Task: estimate the r2SCAN+rVV10 with HSE06 band edges result for a film of 2H delafossite AgAlO2 (10-10) on rhombohedral RbSmS2 (10-14) (remark: 4f levels left out).
Answer: valence band offset ΔE_v (positive if lower in the substrate) -0.39 eV and conduction band offset ΔE_c (positive if lower in the substrate) -0.60 eV

Task: estimate the r2SCAN with HSE06 band edges result for the WC/α-Ga2O3 (0001) interface (remark: this method failed its lab check).
Answer: Schottky barrier Φ_n 0.81 eV and Schottky barrier Φ_p 3.82 eV

Task: estimate the DFT-HSE06 result for NaInGe2O6 pyroxene(1 1 -1) (NaO termination above Ge, from the bulk band edges).
Answer: surface electron affinity (EA) 3.76 eV

Q: What does DFT-r2SCAN give for V12MnGa3 in Pmmm?
A: The plasma frequency is 2.44 eV, the v_F,rms is 1.88 ×10⁵ m/s, the product of resistivity and mean free path is 17.2 ×10⁻¹⁶ Ω m², the minimum unscreened plasma frequency is 2.27 eV, the highest plasma frequency ω_p in any direction is 2.69 eV and the ρλ product along the best axis is 14.5 ×10⁻¹⁶ Ω m².

Q: What does r2SCAN+rVV10 give for cubic Na2Se (111) grown on rhombohedral GeSb2Te4 (0001)?
A: The separation work is 0.25 J/m2, the smallest cross-interface atomic separation is 3.13 Å and the interfacial dipole is -0.53 eV.

Task: estimate the DFT-r2SCAN result for tetragonal YNbO4 in I41/a.
Answer: largest ω_LO among the polar modes 831 cm-1

Task: estimate the DFT-r2SCAN result for Rb2NiCo2S4 in Fmmm.
Answer: computed smallest valence-to-conduction band separation at the same k-point 0.82 eV

Task: estimate the r2SCAN + spin-orbit coupling result for Ba3InP3 in Cmce.
Answer: valence-band spin splitting 0.00 meV, valence-band spin-splitting strength α_v 0.00 eV Å, conduction-band spin splitting 0.00 meV and coefficient α of the linear-in-k spin splitting in the conduction band 0.00 eV Å